Calculated properties

| compound | symmetry | system | method | remark | result |
|---|---|---|---|---|---|
| Lu₃BiO₃ | C2/m | - | r2SCAN meta-GGA | without LO-TO splitting | highest-frequency Γ mode without LO–TO splitting 552 cm^-1 |
| Zn₂Cr₃O₈ | P6₃mc | - | r2SCAN+U | - | m(Cr) 1.81 Bohr magnetons |
| Tm₆ReO₁₂ | R-3 | - | HSE06 hybrid DFT | - | high-frequency dielectric constant 4.17; refractive index 2.04; n_max − n_min 0.059; reflectance R (hν < Eg) 0.117; αel 29.8 Å³ per formula unit |
| RbHBrI | Pm | - | GGA-PBEsol | - | formation enthalpy -1.01 eV atom⁻¹ |
| V₂O₂(AsO₄) | P2₁2₁2₁ | - | r2SCAN+U | - | second-order elastic constant C11 214 GPa; second-order elastic constant C12 100 GPa; second-order elastic constant C13 78.3 GPa; second-order elastic constant C22 213 GPa; second-order elastic constant C23 76.0 GPa; second-order elastic constant C33 196 GPa |
| KNaPo | P4/nmm | - | vdW-DF-cx | - | formation enthalpy -0.94 eV atom⁻¹ |
| ScHf₃Zr₄N₈ | R-3m | - | r2SCAN meta-GGA | - | real permittivity ε′ at 633 nm -13; ε2 at 633 nm 2.0 |
| Pb₂NpO₅ | Immm | - | HSE06 hybrid DFT | - | calculated smallest direct band-gap energy Eg,dir 3.12 eV |
| Ag3Se2 | C2/m | - | r2SCAN meta-GGA | - | imaginary part of the interband dielectric function at 0.5 eV 44; imaginary part of the interband dielectric function at 0.75 eV 29; imaginary part of the interband dielectric function at 1 eV 11; imaginary part of the interband dielectric function at 1.25 eV 6.2; imaginary part of the interband dielectric function at 1.5 eV 5.7; imaginary part of the interband dielectric function at 2 eV 7.0 |
| LiMgSb | P63mc | - | GGA-PBEsol | - | average volume per atom 23.6 Å^3/atom |
| VZr₂CN₂ | Imm2 | - | GGA-PBEsol | without LO-TO splitting | highest-frequency Γ mode without LO–TO splitting 668 cm^-1 |
| SrAu2S2 | I41/amd | Sr on Au's site | r2SCAN+rVV10 with HSE06 band edges | - | ZPL position for hole capture by a center of charge 0 1.77 eV; lattice relaxation energy for hole capture by the 0 charge state 0.27 eV; mean phonon energy Eph for capture of a hole by the 0 charge state 12 meV; classical hole capture barrier (q = 0) 2.08 eV; Eem (radiative h⁺ capture, initial charge 0) 1.50 eV; 300 K emission peak width (FWHM) for capture of a VBM hole by the 0 charge state 0.28 eV |
| Zr₅S₈ | R-3m | (01-12) slab, Zr₂S₄ termination above Zr₃S₄ | r2SCAN meta-GGA | - | workfunction 4.48 eV |
| V₃SnC₂ | P6₃/mmc | - | PET-MAD-S 1.6 (machine-learned potential) | without LO-TO splitting | highest-frequency Γ mode without LO–TO splitting 642 cm^-1 |
| Ba₂Mg₆Ga₃ | P-62m | - | r2SCAN meta-GGA | - | 5p orbital population per Ba atom (occupied states) 6.0; occupied Ba 5p band center relative to the Fermi level -13.61 eV; 4s orbital population per Ga atom (occupied states) 1.7; occupied Ga 4s band center relative to the Fermi level -5.81 eV; 4p orbital population per Ga atom (occupied states) 3.5; occupied Ga 4p band center relative to the Fermi level -1.31 eV |
| Ra₂EuSbO₆ | Fm-3m | - | r2SCAN meta-GGA | - | effective valence band density of states (300 K) 1.6e+20 cm⁻³; spacing between the uppermost valence band and the next one of like spin 0.00 eV; absolute energy difference between the majority- and minority-spin VBMs 0.50 eV |
| Cd₃Ga₂Te₆ | C2 | (21-1) slab | r2SCAN meta-GGA | - | E_surf 0.31 J m-2 |
| Zn₂STe | P3m1 | biaxially strained by -2.4% in the (11-20) plane | r2SCAN meta-GGA | - | average volume per atom 23.3 Å^3/atom |
| Mn4SiO4(TeO3)Cl2 | P21/m | - | r2SCAN+U+rVV10 | - | net spin moment 0.00 μB/atom |
| Cs₂HfS₃ | Cmcm | at a temperature of 300 K | r2SCAN+rVV10 | - | phonon thermal conductivity (κph) 0.76 W/m·K; phonon thermal conductivity of the isotopically pure crystal 0.77 W/m·K; κ_lat (grain size 100 nm) 0.66 W/m·K; lattice thermal diffusivity αL 0.64 mm²/s; CV 1.19 MJ/(m³ K); specific-heat-weighted anharmonic phonon linewidth in percent of frequency 5.5 |
| double perovskite Sr₂AlTaO₆ | Fm-3m | zinc incorporated on the aluminum sublattice, substituted fraction x = 1/4 | HSE06 hybrid DFT | doubtful | cell spin magnetic moment 1 Bohr magnetons |
| PdPt₈B₅ | C2/m | - | r2SCAN meta-GGA | - | EFG tensor eigenvalue Vzz for Pd 5.21 ×10²¹ V/m²; ηQ(Pd) 0.73; size of the Pd NMR quadrupolar coupling CQ 83.2 MHz; highest zero-field quadrupole resonance frequency of the Pd nuclei 23.0 MHz |
| ScGaAl₂N₄ | P4mm | 4 GPa | GGA-PBEsol | - | average volume per atom 9.3 Å^3/atom |
| Mg₃Pt₁₂Al | P4/mmm | - | r2SCAN meta-GGA | metallic, and in good metals electrons carry most of the heat | bulk-to-shear modulus ratio 2.43; longitudinal sound velocity 4.45 km/s; shear sound velocity 2.30 km/s; average sound speed v_avg 2.57 km/s; TD 310 K; minimum phonon thermal conductivity 0.83 W/m·K |